Task: estimate the Meep, on r2SCAN result for VRe<sub>4</sub>N<sub>3</sub> (P-6m2).
Answer: extinction ratio of the wire grid at 365 nm 51.1 dB and wire-grid polarizer transmittance at 365 nm 59 %

Task: estimate the Meep, on r2SCAN result for Pd<sub>2</sub>SnAs (P2<sub>1</sub>/c).
Answer: extinction ratio of the wire grid at 365 nm 24.9 dB and wire-grid polarizer transmittance at 365 nm 66 %

Task: estimate the Meep, on r2SCAN result for Os<sub>2</sub>TiSi (Fm-3m).
Answer: extinction ratio of the wire grid at 365 nm 50.5 dB and wire-grid polarizer transmittance at 365 nm 54 %

Task: estimate the Meep, on r2SCAN result for TaPt2 (Cmcm) (gap: HSE06, wavelength: 365, period: 100, width: 30, height: 150).
Answer: extinction ratio of the wire grid at 365 nm 50.6 dB and wire-grid polarizer transmittance at 365 nm 54 %

Q: What does Meep, on r2SCAN give for V<sub>3</sub>W (Fm-3m)?
A: The extinction ratio of the wire grid at 365 nm is 43.9 dB and the wire-grid polarizer transmittance at 365 nm is 62 %.

Task: estimate the Meep, on r2SCAN result for V3Mn2Ru (P4/mmm) (gap: HSE06, wavelength: 365, period: 100, width: 30, height: 150).
Answer: extinction ratio of the wire grid at 365 nm 43.1 dB and wire-grid polarizer transmittance at 365 nm 67 %

Q: What does Meep, on r2SCAN with the gap of HSE06 give for Sc<sub>3</sub>Au<sub>3</sub>SnGe<sub>2</sub> (P3m1) (gap: HSE06, wavelength: 365, period: 100, width: 30, height: 150)?
A: The extinction ratio of the wire grid at 365 nm is 36.5 dB and the wire-grid polarizer transmittance at 365 nm is 64 %.

Q: What does Meep, on r2SCAN give for Ag<sub>3</sub>Ru<sub>4</sub>Te<sub>8</sub>Cl<sub>3</sub> (Pmn2<sub>1</sub>) (gap: own, wavelength: 365, period: 100, width: 30, height: 150)?
A: The extinction ratio of the wire grid at 365 nm is 36.8 dB and the wire-grid polarizer transmittance at 365 nm is 63 %.